{"formula": "N3 Nb1 Sr3", "sg": "P6_3/m", "xc": "r2SCAN+SOC", "valence-band spin splitting [meV]": 0.00, "valence-band spin-splitting strength αv [eV Å]": 0.00, "conduction band spin-splitting energy [meV]": 0.00, "conduction-band spin-splitting constant α [eV Å]": 0.00}
{"formula": "Al2 Ru1 Sn4", "sg": "C2", "xc": "r²SCAN", "mean atomic volume [Å^3/atom]": 26.0}